With r²SCAN, we obtain for LaMg4Cu in Pmma, orthorhombic a states at the Fermi level of 0.56 per eV per atom.

With r²SCAN, we obtain for CsCu4Se3 in P4/mmm, tetragonal a states at the Fermi level of 0.46 per eV per atom.

Calculations on ZrTiAu6 in C2/m with r²SCAN yield a states at the Fermi level of 0.46 per eV per atom.

Calculations on La3Ag4In4 in Immm, orthorhombic with r²SCAN yield a states at the Fermi level of 0.67 per eV per atom.

With r²SCAN, we obtain for Mo3Zn3C in Fd-3m, cubic a states at the Fermi level of 0.12 per eV per atom.

With r²SCAN, we obtain for RhPtAl2 in P4/mmm a states at the Fermi level of 0.39 per eV per atom.

Calculations on Ag2Zn9Ga in P4/mmm, tetragonal with r²SCAN yield a states at the Fermi level of 0.29 per eV per atom.

Calculations on La3GaSn2 in Pnma, orthorhombic with r²SCAN yield a states at the Fermi level of 0.49 per eV per atom.

With r²SCAN, we obtain for Mg8Zn3Ga2 in Cmmm, orthorhombic a states at the Fermi level of 0.35 per eV per atom.

Calculations on Y2Pd3P in Fmmm, orthorhombic with r²SCAN yield a states at the Fermi level of 0.28 per eV per atom.

Calculations on Sc2HfRu3 in P4/mmm, tetragonal with r²SCAN yield a states at the Fermi level of 0.53 per eV per atom.

Calculations on Ti4GeN3 in P63/mmc with r²SCAN yield a states at the Fermi level of 0.45 per eV per atom.

Calculations on MnFe2Pd5 in Pbam, orthorhombic with r²SCAN yield a states at the Fermi level of 0.40 per eV per atom.

With r²SCAN, we obtain for BaMgAu4In2 in R-3m, rhombohedral a states at the Fermi level of 0.44 per eV per atom.

With r²SCAN, we obtain for Ba2Mn3As2O2 in I4/mmm a states at the Fermi level of 0.21 per eV per atom.

With r²SCAN, we obtain for HfNb5C6 in C2/m, monoclinic a states at the Fermi level of 0.33 per eV per atom.

With r²SCAN, we obtain for Yb3Ga4Ge6 in C2/m, monoclinic a states at the Fermi level of 0.24 per eV per atom.

With r2SCAN+U, we obtain for CaCu3Mn3RuO12 in R-3, rhombohedral a states at the Fermi level of 0.20 per eV per atom.

Calculations on Sc2Pt3AuSi4 in P-4m2, tetragonal with r²SCAN yield a states at the Fermi level of 0.36 per eV per atom.

Calculations on Sr4Mg3Rh2 in C2/m, monoclinic with r²SCAN yield a states at the Fermi level of 0.65 per eV per atom.

With r2SCAN+rVV10, we obtain for Ba8NiCu2 in C2/m, monoclinic a states at the Fermi level of 0.73 per eV per atom.

With r²SCAN, we obtain for TaNiRuZn in F-43m a states at the Fermi level of 0.67 per eV per atom.

With r²SCAN, we obtain for SrIn6Sn2 in P-3m1, trigonal a states at the Fermi level of 0.35 per eV per atom.

Calculations on HfZrIn in I4mm, tetragonal with r²SCAN yield a states at the Fermi level of 0.44 per eV per atom.

With r²SCAN, we obtain for WMo6 in I4/mmm a states at the Fermi level of 0.56 per eV per atom.

With r²SCAN, we obtain for cubic ScH3 a states at the Fermi level of 0.19 per eV per atom.

With r²SCAN, we obtain for ZrCrSi in Pnma, orthorhombic a states at the Fermi level of 0.58 per eV per atom.

With r²SCAN, we obtain for ThAu2Al2 in P4/nmm, tetragonal a states at the Fermi level of 0.36 per eV per atom.

With r2SCAN+U, we obtain for BiMn2PtO8 in Cmmm a states at the Fermi level of 0.091 per eV per atom.

With r²SCAN, we obtain for Ti4CuAu3 in P4mm, tetragonal a states at the Fermi level of 0.51 per eV per atom.

With r²SCAN, we obtain for Ti3Nb4V2 in P-1, triclinic a states at the Fermi level of 1.31 per eV per atom.

Calculations on Ba3Ta2MoO9 in P-3m1 with r2SCAN+U yield a states at the Fermi level of 0.12 per eV per atom.